Simulation summary

cubic AlAsO6Sr2 (Fm-3m) | hybrid DFT (HSE06) | unit cell volume (Z = 4) 426.5 Å³
orthorhombic BeMo (Cmcm) | DFT (r2SCAN) | unit cell volume 92.40 Å³ | number of atoms in the cell 8 | volume per atom 11.55 Å³
monoclinic F12FeMn3Sn2 (C2) | MACE-MPA-0 (machine-learned potential) | unit cell volume 576.6 Å³ | number of atoms in the cell 36
trigonal PtSTe (P3m1) | DFT (LDA) | unit cell volume (3 atoms) 59.20 Å³ | volume per atom 19.73 Å³
L12-ordered CoPt3 | PBE+D3 | unit cell volume (4 atoms) 56.76 Å³ | volume per atom 14.19 Å³
trigonal InPt2Sc2 (P3m1) | DFT (r2SCAN) | unit cell volume 200.8 Å³ | number of atoms in the cell 10
cubic SbAs (antimony arsenide) (Pm-3m) | DFT (PBE) | unit cell volume (Z = 1) 45.95 Å³
Pd (Fm-3m) | vdW-DF-cx | unit cell volume 58.68 Å³ | number of atoms in the cell 4
monoclinic Ge2MnSe4 (C2/m) | r²SCAN+rVV10 | unit cell volume 702.2 Å³ | number of atoms in the cell 28
monoclinic Hf3N6Sc2 (C2/m) | DFT (r2SCAN) | unit cell volume 275.9 Å³ | number of formula units Z 2
LiCoTiO4 (Imma) | r²SCAN+rVV10 | unit cell volume 267.7 Å³ | number of atoms in the cell 28 | volume per atom 9.560 Å³
SiC (P63/mmc) | GFN1-xTB (tight binding) | unit cell volume 69.50 Å³ | number of formula units Z 2
tetragonal Al2SiTe (I-42d) | PET-OMAD-S (machine-learned potential) | unit cell volume 417.7 Å³ | number of formula units Z 4
WZ aluminum arsenide | DFT (PBEsol) | unit cell volume 91.85 Å³ | number of formula units Z 2
tetragonal HfO6Pb2Ru (I4/m) | MACE-MPA-0 (machine-learned potential) | unit cell volume (20 atoms) 269.7 Å³
antiperovskite Ca3PbO (Pm-3m) | DFT (PBEsol) | unit cell volume 110.4 Å³ | number of atoms in the cell 5